At the r²SCAN+rVV10 level, Be(OH)2 (beryllium hydroxide) (space group P42/nmc) shows a volume of the conventional unit cell (Z = 2) of 65.40 Å³ and a volume per atom of 6.540 Å³.
According to r²SCAN+rVV10, the La-Zn-Al compound La3Zn9Al2 (space group Immm) has a cell volume V of 538.4 Å³ and a number of atoms in the cell of 28.